Simulation summary

Within r²SCAN+D3(BJ), Kr (space group Fm-3m, cubic) is found to have a volume of the unit cell (4 atoms) of 178.9 Å³. FePd3Ni2 (space group Cmmm, orthorhombic) was studied in GGA-PBEsol, where its volume of the unit cell (12 atoms) equals 153.8 Å³. CdHgTe2 (space group P-4m2, tetragonal) was studied in r²SCAN, where its conventional cell volume (4 atoms) equals 141.0 Å³ and its volume per atom equals 35.25 Å³. Within GAM, Cu2ZnGeSeS2Te (space group Cm, monoclinic) is found to have a unit cell volume (16 atoms) of 372.3 Å³. Within EAM (force field), CoPd (space group P3m1, trigonal) is found to have a volume of the unit cell of 78.99 Å³ and a number of atoms in the cell of 6. HgPb3S3Se (space group R3m, rhombohedral) was studied in MACE-MPA-0 (machine-learned potential), where its unit cell volume (hexagonal axes, 24 atoms) equals 631.3 Å³ and its volume per atom equals 26.30 Å³. Within HSE, Fe3CuPtNi7 (space group Pmmm) is found to have a cell volume V of 141.7 Å³ and a number of atoms in the cell of 12. Within r²SCAN, CoPd3Ge2 (space group Amm2, orthorhombic) is found to have a unit-cell volume (Z = 2) of 179.4 Å³. Within GGA-PBE, LuAlO3 (space group R3c, rhombohedral) is found to have a volume of the conventional unit cell (hexagonal axes) of 309.4 Å³ and a number of atoms in the cell of 30. Pd15AgSn4 (space group P4/mmm, tetragonal) was studied in r²SCAN, where its conventional cell volume (Z = 1) equals 318.4 Å³. CsAg2(SeO3)2 (space group P-1, triclinic) was studied in r²SCAN, where its cell volume (Z = 1) equals 210.1 Å³. Within HSE06+D3, ZrBr2Cl (space group Amm2, orthorhombic) is found to have a unit-cell volume (16 atoms) of 507.7 Å³. Within revPBE+D3, Na (space group Im-3m, cubic) is found to have a unit cell volume (2 atoms) of 67.52 Å³. L10 TiGa (space group P4/mmm) was studied in GGA-PBE, where its conventional cell volume equals 31.60 Å³ and its number of formula units Z equals 1. Within PET-OMAD-S (machine-learned potential), Cu2Al3 (space group P-3m1, trigonal) is found to have a cell volume V of 72.46 Å³ and a number of formula units Z of 1. CdZnO2 (space group P3m1, trigonal) was studied in MACE-MPA-0+D3(BJ) (machine-learned potential), where its volume of the conventional unit cell equals 56.98 Å³ and its number of atoms in the cell equals 4.